Computed values

orthorhombic Gd3Pd4Zn4(1 2 1) surface (Immm, No. 71)
functional: DFT (r2SCAN)
γ_surf: 1.13 J/m²

tetragonal ordered RbBaAs0.5Sb0.5 (P4mm, No. 99)
functional: DFT-PBEsol
formation energy per atom: -0.71 eV per atom

monoclinic Zn2FeSbO6 (P21/m, No. 11)
functional: r²SCAN+U
VB1–VB2 splitting in the spin channel of the VBM: 0.00 eV

triclinic V2OF5 (P1, No. 1)
functional: r²SCAN+U
electron effective mass along a direction 10° from [100]: 23 mₑ

monoclinic LaNiPtSn2 (P21/m, No. 11)
functional: DFT (r2SCAN)
intensity reflection coefficient at 450 nm: 39 %
intensity reflection coefficient at 550 nm: 48 %
intensity reflection coefficient at 633 nm: 51 %
intensity reflection coefficient at 650 nm: 51 %

cubic Gd2CdSe4 (Fd-3m, No. 227)
functional: DFT (r2SCAN)
crystal density: 5.98 g/cc
energy above the convex hull of competing phases: 12 meV atom⁻¹
cohesive energy per atom: 4.49 eV per atom
measured: Gd2CdSe4 (Th3P4 type, I-43d): density = 7.1 g/cm³ (X-ray density)

monoclinic CaV(PO4)2 (C2/m, No. 12)
functional: r²SCAN+U
11 component of the elastic stiffness tensor in Voigt notation: 135 GPa
12 component of the elastic stiffness tensor in Voigt notation: 62.5 GPa
13 component of the elastic stiffness tensor in Voigt notation: 32.4 GPa
22 component of the elastic stiffness tensor in Voigt notation: 249 GPa
23 component of the elastic stiffness tensor in Voigt notation: 65.6 GPa
33 component of the elastic stiffness tensor in Voigt notation: 122 GPa

GaSbI (C2/m)
functional: r²SCAN+rVV10
effective hole mass along a direction 11° from the a axis: 0.12 mₑ
m_h* (11° from c*): 0.65 mₑ
hole effective mass along [010]: 0.77 mₑ

AlB2-type magnesium diboride (P6/mmm, No. 191), Mo_Mg defect, 1 in 8
functional: DFT (LDA)
remark: doubtful: it includes the strain energy of another functional's geometry
substitution energy E_sub: -0.88 eV

TiCu2Al (P4/mmm), P4/mmm order with 67% unlike pairs
functional: BEEF-vdW
remark: doubtful: it includes the strain energy of another functional's geometry
total energy with respect to the Fm-3m-ordered phase: 126.4 meV atom⁻¹

monoclinic InNbO4 (indium niobate) (C2/m, No. 12)
functional: HISS
calculated band gap: 5.82 eV

monoclinic zirconia, Ga_Zr-Sr_Zr complex
functional: PBE0
pair binding energy (positive means attraction) for Ga_Zr (q = -1) + Sr_Zr (q = -2) ⇌ (Ga_Zr–Sr_Zr) (q = -3): 0.13 eV

trigonal Ge5Si10C (P3m1, No. 156), -1% biaxial strain in the (0001) plane
functional: DFT (r2SCAN)
calculated band gap: 0.00 eV

zinc-blende cadmium telluride, I_Te-V_Cd complex
functional: hybrid DFT (HSE06)
remark: shallow levels aren't counted
highest charge state in which the defect is stable: 1 e
most negative thermodynamically stable charge state: -1 e

hexagonal Ir6Sn5B2(10-11) surface (P-62m, No. 189), Ir2SnB termination above Sn and, on the other side, Sn termination above Ir
functional: DFT (r2SCAN)
mean surface excess energy per unit area: 1.59 J/m²
mean surface stress (f_xx + f_yy)/2 (tension positive): 2.0 N/m

calcite lutetium borate (R-3c, No. 167), at 600 K
functional: DFT (r2SCAN)
lattice contribution to the thermal conductivity parallel to a: 4.3 W m⁻¹ K⁻¹
lattice thermal conductivity along [010]: 4.3 W m⁻¹ K⁻¹
κ_L,c: 4.5 W m⁻¹ K⁻¹